Bi₂Se₂Te in I4̄m2, No. 119
functional: DFT-LDA
volume of the conventional unit cell (10 atoms): 349.6 Å³

Sb4O4SeS in Pm
functional: DFT-LDA
unit cell volume: 200.5 Å³
number of formula units Z: 1
volume per atom: 20.05 Å³

Ga5AlP6 in Pm
functional: GFN1-xTB (tight binding)
conventional cell volume: 267.8 Å³
number of formula units Z: 1

rubidium potassium tungsten sulfide Rb₂KWS₄ in I4̄2m, No. 121
functional: r²SCAN
conventional cell volume: 494.3 Å³
number of formula units Z: 2

calcium silicide CaSi in Fm3̄m, No. 225
functional: PBE+D3(BJ)
conventional cell volume (8 atoms): 214.6 Å³
volume per atom: 26.83 Å³

ZnLi₄Ge₂Te₃S₄ in Cc, No. 9
functional: r2SCAN+rVV10
unit-cell volume (Z = 4): 1323 Å³

potassium lanthanum antimonide KLa₃Sb₂ in P4/nmm, No. 129
functional: GGA-PBE
conventional cell volume: 434.0 Å³
number of formula units Z: 2

Tc₄Os₃Al intermetallic in Pmm2, No. 25
functional: r²SCAN
unit cell volume (8 atoms): 113.0 Å³

TaV₂In intermetallic in P4/mmm, No. 123
functional: r²SCAN
conventional cell volume (4 atoms): 68.52 Å³

NbTaLiNaO₆ in R3, No. 146
functional: SevenNet-0 (machine-learned potential)
cell volume V (hexagonal axes): 374.4 Å³
number of formula units Z: 3

MgCdHgSeTe2 in P1
functional: r²SCAN
cell volume V: 194.1 Å³
number of formula units Z: 1
volume per atom: 32.35 Å³

strontium lead telluride SrPb₅Te₆ in P3̄1m, No. 162
functional: SevenNet-l3i5 (machine-learned potential)
unit-cell volume (Z = 1): 432.4 Å³

inverse Heusler CoFe₂Si in F4̄3m, No. 216
functional: PET-OMat-S (machine-learned potential)
unit cell volume (Z = 4): 176.7 Å³

silver scandium ruthenium oxide Ag₂ScRuO₅ in Cm, No. 8
functional: r²SCAN
cell volume (108 atoms): 1433 Å³

TlSiTe3 in P-31m
functional: DFT-LDA
unit cell volume (Z = 2): 293.2 Å³

SnReS4 in Cm
functional: r2SCAN+D3(BJ)
remark: doubtful: the cells may differ in a second way, such as a distortion that only some of them made, so their differences needn't come from the stated change
unit-cell volume (Z = 2): 243.8 Å³